| formula | symmetry | system | functional | remark | result | experiment |
|---|---|---|---|---|---|---|
| SrBiO3 | C2/c, no. 15 | n-type carriers | r2SCAN+SOC | The undoped crystal's own electrons and holes change the coefficient by 10 μV/K or more up to 10¹⁸ per cm³ at 900 K, and the second set's often at heavier doping and lower temperature too. Those values hang on the gap, and on giving electrons and holes the same relaxation time. r2SCAN usually makes a gap too narrow. HSE06 gives these bands a gap of 1.29 eV | S at carrier concentration 1e+18 cm⁻³ and T = 600 K -543 μV/K; S at carrier concentration 1e+19 cm⁻³ and T = 600 K -348 μV/K; S at carrier concentration 1e+20 cm⁻³ and T = 600 K -166 μV/K; S at carrier concentration 1e+21 cm⁻³ and T = 600 K -60 μV/K | - |
| Ca3Pt8Ag | R3m, no. 160 | - | DFT (r2SCAN) | - | ρλ along the worst axis 14.0 ×10⁻¹⁶ Ω m² | - |
| BiScS3 | R3c | - | phonons at Γ and the response to a field (r2SCAN+rVV10) | - | DC dielectric constant specified in the AMSET settings 37.2; effective polar phonon frequency in energy units 32 meV | - |
| InGa2MoO6 | C2/c, no. 15 | absolute temperature 600 K | r2SCAN+U | - | lattice heat conductivity 9.5 W/mK; isotopically pure κph 9.5 W/mK; phonon thermal conductivity κph in grains of size 100 nm 5.5 W/mK; lattice heat diffusivity 3.0 mm²/s; isochoric heat capacity Cv 3.15 MJ/(m³ K); heat-capacity-weighted anharmonic phonon linewidth as a percentage of frequency 1.8 | - |
| PbMnBr4 | P2/m | - | PBEsol+DMFT | - | largest persistent d-electron local moment in the paramagnet 4.883 Bohr magnetons; max. d-shell μ_inst 4.894 Bohr magnetons | - |
| TlAg2PO4 | I222 | - | DFT (r2SCAN) | - | atomic volume 14.8 Å³/atom | - |
| Ba3LaScS6 | R-3c, no. 167 | valence-band holes | r2SCAN+SOC | - | (PF/τ)_max (300 K) 9.6 ×10¹⁰ W/(m K² s); (PF/τ)_max (600 K) 15 ×10¹⁰ W/(m K² s); (PF/τ)_max (900 K) 19 ×10¹⁰ W/(m K² s) | - |
| SrP3 | C2/m | - | HSE06+SOC | - | Seebeck coefficient at zero doping and 300 K with 1/τ(E) ∝ DOS(E) -441 μV/K; Seebeck coefficient at zero doping and 600 K with 1/τ(E) ∝ DOS(E) -250 μV/K; Seebeck coefficient at zero doping and 900 K with 1/τ(E) ∝ DOS(E) -178 μV/K | - |
| monolayer HfSe2 on Pb(100) | - | - | r2SCAN+rVV10 | - | unrelaxed interfacial cleavage energy 0.407 J/m^2; equilibrium interlayer distance deq 3.181 Å; work function Φ of the contact 3.966 eV; vacuum level shift on adding the 2D layer 0.952 eV | - |
| MgScS2 | R-3m, no. 166 | - | DFT (r2SCAN) | - | atomic volume 17.7 Å³/atom | - |
| Nb2CoAl4 | Cm, no. 8 | alternating spin-up and spin-down (110) planes | HSEsol | doubtful: it includes the strain energy of another functional's geometry | E − E(FM start) -41.77 meV per Co atom | - |
| orthorhombic perovskite GdGaO3 | - | V_Ga^{0}, gallium-rich environment | DFT (r2SCAN) | - | E_f (unrelaxed) 10.62 eV; ΔM_net 1 Bohr magnetons | - |
| SrCa4La | P4/mmm, no. 123 | - | DFT (r2SCAN) | - | Sr local moment 0.05 Bohr magnetons; La local moment 0.61 Bohr magnetons | - |
| Ag2MgSiSe3S | Cm, no. 8 | n-type carriers | HSE06+SOC | - | S at carrier concentration 1e+18 cm⁻³ and T = 900 K -432 μV/K; S at carrier concentration 1e+19 cm⁻³ and T = 900 K -240 μV/K; S at carrier concentration 1e+20 cm⁻³ and T = 900 K -90 μV/K | - |
| BaDy2CuO5 | Pnma | - | r2SCAN and PBEsol+U | - | static dielectric constant κ 18.3 | static permittivity = 14.9 (ceramic, at 10.56 GHz) |
| hexagonal perovskite Ba3MgSb2O9 | - | - | DFT (r2SCAN) | - | electron polaron coupling constant α 2.33; electron-polaron binding energy Eb 121 meV; electron polaron effective mass 0.65 m0; Fröhlich coupling constant α for holes 4.58; E_bind of the hole polaron 247 meV; polaronic hole mass 5.3 m0 | - |
| In2SiS3 | P-1, no. 2 | n-type carriers | HSE06+SOC | - | S at carrier concentration 1e+18 cm⁻³ and T = 600 K -591 μV/K; S at carrier concentration 1e+19 cm⁻³ and T = 600 K -393 μV/K; S at carrier concentration 1e+20 cm⁻³ and T = 600 K -203 μV/K; S at carrier concentration 1e+21 cm⁻³ and T = 600 K -68 μV/K | - |
| MgAu2F12 | P-4m2 | - | r2SCAN+rVV10 | - | ⟨q_Bader⟩(Mg) 1.83 e; ⟨q_Bader⟩(Au) 2.17 e; ⟨q_Bader⟩(F) -0.51 e | - |
| Zr2ON2 | C2/m, no. 12 | - | r2SCAN shifted to the HSE06 gap | - | direct optical absorption onset E_onset at 1 μm⁻¹ 3.04 eV; theoretical E_onset − Eg 0.22 eV; direct optical absorption onset E_onset at 10 μm⁻¹ 3.37 eV; optical absorption coefficient for vertical transitions at a wavelength of 589 nm 0.00 per μm; maximum theoretical PV efficiency for a 0.5-micrometer-thick absorber (direct absorption only) 3.7 % | - |
| Sc3Co2Pd | P4/mmm | Ni substituting for Co, 1 in 8 | DFT (r2SCAN) | - | density of states within about 0.4 eV of the Fermi energy 0.403 states/eV per atom; spin polarisation in the vicinity of the Fermi level 37.05 %; total magnetization of the cell 4.379 Bohr magnetons; highest spin moment of any atom 1.347 Bohr magnetons | - |
| a-Al0.39Hf0.37Nb0.24O1.93 | - | - | r2SCAN+rVV10 | a learned potential made the glass | Cahill-Pohl minimum thermal conductivity at 300 K 1.1 W/mK; κ_min (Cahill-Pohl, high-T limit) 1.2 W/mK; longitudinal sound velocity 5.61 km/s; transverse acoustic velocity 3.03 km/s | - |
| Ni2IrCu | Cmmm, no. 65 | - | DFT (r2SCAN) | - | partial DOS of Ni 3d states at EF per eV and Ni atom 1.00; partial DOS of Ir 5d states at EF per eV and Ir atom 1.24; partial DOS of Cu 3d states at EF per eV and Cu atom 0.33 | - |
| LaAgSeS | P3m1, no. 156 | - | SevenNet-0 (machine-learned potential) | without LO-TO splitting | top zone-centre optical mode 271 cm^-1 | - |
| Sr2MgMoO6 | I4/m | - | DFT (r2SCAN) | - | volumetric mass density 5.30 g/cc; E_hull (compound itself excluded from the hull) -37 meV atom⁻¹; atomization energy per atom 5.69 eV atom⁻¹ | - |
| Bi2O3 | P21/c, no. 14 | Sn_Bi, Wyckoff position 4e at (0.21, 0.59, 0.07) | hybrid DFT (HSE06) | - | ε(+/-) − Ev 1.64 eV; Ec − ε(+/-) 1.70 eV | - |
| Na2BiPuS4 | P2/m | - | DFT (r2SCAN) | - | ⟨q_Bader⟩(Na) 0.87 e; ⟨q_Bader⟩(Bi) 1.38 e; ⟨q_Bader⟩(Pu) 1.83 e; ⟨q_Bader⟩(S) -1.23 e | - |
| Ca2AlSbO6 | P21/c | - | DFT (r2SCAN) | - | bulk elastic modulus 183 GPa | - |
| beta-PbO | Pbcm, no. 57 | Co_Pb | hybrid DFT (HSE06) | - | ε(2+/+) − Ev 0.18 eV; Ec − ε(2+/+) 2.77 eV; ε(+/0) − Ev 1.24 eV; donor ionization energy (+/0) 1.72 eV | - |
| C10H6S2 | P-1, no. 2 | - | HSE06+D3 | - | effective mass of electrons 1.53 m0 | - |
| KCu(SO4)2 | C2/m, no. 12 | - | DFT (r2SCAN) | - | effective mass of electrons 3.90 m0 | - |
| CsTl2SrCl5 | Immm, no. 71 | - | r2SCAN shifted to the HSE06 gap+SOC | - | refractive index at 589 nm for light polarized along a 1.79; n (E ∥ b, λ = 589 nm) 1.81; refractive index n in the crystallographic c direction at λ = 589 nm 1.87 | - |
| C10H13NO4 | P-1, no. 2 | - | r2SCAN+rVV10 | - | electric field gradient Vzz at N -6.96 ×10²¹ V/m²; N quadrupolar asymmetry parameter ηQ 0.36; size of the N NMR quadrupolar coupling CQ 3.44 MHz; N NQR frequency ν_NQR (highest line) 2.89 MHz | - |